Calculations on Sc3Zr3TaN8 (No. 12) with r2SCAN yield an E_form of -1.90 eV atom⁻¹.
Calculations on RbBiBeS3 (P21/m) with r2SCAN+rVV10 yield an E_form of -0.96 eV atom⁻¹.
Calculations on Li3Pd2H3 (No. 139) (no spin) with r2SCAN yield an E_form of -0.43 eV atom⁻¹.
With r2SCAN, we obtain for PtSi2P2 (No. 15) an E_form of -0.37 eV atom⁻¹.
With r2SCAN+rVV10, we obtain for Sc5SbTe4 (I4/m) an E_form of -1.27 eV atom⁻¹.
Calculations on V8Mo3 (No. 12) with r2SCAN yield an E_form of -0.08 eV atom⁻¹.
Calculations on Ti2AgGa (P4/mmm) with r2SCAN yield an E_form of -0.24 eV atom⁻¹.
Calculations on Hf2AlSn (P21/m) with r2SCAN yield an E_form of -0.36 eV atom⁻¹.
With LDA, we obtain for PbSb2Te4 (No. 166) an E_form of -0.18 eV atom⁻¹.
With LDA, we obtain for ZrTa2MoS8 (Cm) (remark: doubtful: it includes the strain energy of another functional's geometry) an E_form of -1.38 eV atom⁻¹.
Calculations on C14H8Br2 (No. 15) with r2SCAN+rVV10 yield an E_form of 0.04 eV atom⁻¹.
Calculations on Sr2AsI (No. 166) with r2SCAN+rVV10 yield an E_form of -1.71 eV atom⁻¹.